r2SCAN+rVV10 run on C5H4ClN3O2 (Pnma) finished: unit cell volume (60 atoms) = 619.2 Å³, volume per atom = 10.32 Å³
Stillinger-Weber (force field) run on Cd7S4Te3 (Imm2) finished: unit cell volume = 797.0 Å³, number of atoms in the cell = 28, volume per atom = 28.46 Å³
r2SCAN+rVV10 run on Hg3TeSe2 (Cc) finished: unit cell volume = 739.4 Å³, number of atoms in the cell = 24, volume per atom = 30.81 Å³
BEEF-vdW run on Y3Ru2In (P4/mmm) finished: unit cell volume = 134.2 Å³, number of atoms in the cell = 6